Calculated properties

WMnFeAl (F-43m)
functional: r2SCAN meta-GGA
mean atomic volume: 12.3 Å3/atom

LaSb5O12 (R-3m), (0001) surface, ending in half a plane of La over Sb, from the bulk band edges
functional: HSE06 hybrid DFT
surface IP: 6.71 eV

sinoite (Si2N2O), silicon–nitrogen divacancy (V_Si–V_N)
functional: PBE0
remark: v_N–v_Si(-2) can rearrange into a lower defect; v_N–v_Si(-3) can rearrange into a lower defect; v_N–v_Si(-3) may not be converged; v_N–v_Si can rearrange into a lower defect
(2-/3-) defect level above the top of the valence band: 3.96 eV

Ir6 Ru1 V1 (No. 225)
functional: r2SCAN meta-GGA
mean atomic volume: 13.9 Å3/atom

Hf1 Re4 Zr1 (No. 216)
functional: HSE06 hybrid DFT
lowest Γ-point phonon frequency excluding acoustic modes (imaginary reported as negative): 117.8 cm-1

Ba1 Ni1 O4 Y1 (No. 129)
functional: r2SCAN+U
theoretical band-gap energy: 0.00 eV

Ca3Ga2O6 (I4/mmm), holes
functional: r2SCAN with spin–orbit coupling
absolute Seebeck coefficient S(T = 600 K) at doping level N = 1e+18 cm⁻³: 627 μV/K
absolute Seebeck coefficient S(T = 600 K) at doping level N = 1e+19 cm⁻³: 429 μV/K
absolute Seebeck coefficient S(T = 600 K) at doping level N = 1e+20 cm⁻³: 235 μV/K
absolute Seebeck coefficient S(T = 600 K) at doping level N = 1e+21 cm⁻³: 99 μV/K

Al1 Ti2 Zr3 (No. 123)
functional: EAM (force field)
stiffness matrix element C44: 44.63 GPa
Poisson's ratio (Voigt–Reuss–Hill average): 0.378
longitudinal sound velocity v_l (polycrystalline): 4.811 km/s
polycrystalline transverse sound velocity: 2.131 km/s
Debye temperature Θ_D from the average sound velocity: 261.5 K

BaVSi2O7 (I4/m)
functional: r2SCAN+U and HSE06
frequency of the highest polar LO mode: 1179 cm-1

Zr4NiN2 (Cmcm)
functional: r2SCAN meta-GGA
R(450 nm): 45 %
R(550 nm): 45 %
R(633 nm): 49 %
R(650 nm): 50 %

Gd2CF2 (P-3m1)
functional: r2SCAN meta-GGA
electron mass m* in the basal (ab) plane: 0.58 m0
electron effective mass along the c axis: 0.99 m0

hexagonal TmH3 (No. 165)
functional: HSE06 hybrid DFT
thermopower of the undoped material at 300 K assuming DOS-proportional scattering: 66 μV/K
thermopower of the undoped material at 600 K assuming DOS-proportional scattering: 51 μV/K
thermopower of the undoped material at 900 K assuming DOS-proportional scattering: 44 μV/K